Calculated properties

Compound  Symmetry  Case  Method  Remark  Result
hexagonal BaZrGe₃O₉  P-6c2  -  DFT-r2SCAN  -  clamped-ion dielectric permittivity ε(∞) 3.11; ionic dielectric constant 7.30; refractive index 1.76; refractive index anisotropy (Δn) 0.028; normal-incidence reflectance below the band gap 0.076; clamped-ion polarisability 21.6 Å³ per formula unit
orthorhombic Y₂MgRu  Pnma  -  DFT-r2SCAN  -  ruthenium electric field gradient (V_zz) -7.80 ×10²¹ V/m²; η_Q(Ru) 0.03; Ru quadrupolar coupling constant C_Q (absolute value) 86.8 MHz; frequency of the uppermost Ru NQR line 26.0 MHz
hexagonal Ca₆GaN₅  P6₃/mcm  self-trapped electron polaron  DFT-r2SCAN  no self-trapped carrier was found  energy gain of the trapped state over the delocalized state 0.00 eV
monoclinic SrPb₅Se₆  C2/m  at 1.5 GPa  PET-OMAD-S (machine-learned potential)  -  frequency of the lowest Γ-point optical mode (negative values denote imaginary frequencies) 39.60 cm⁻¹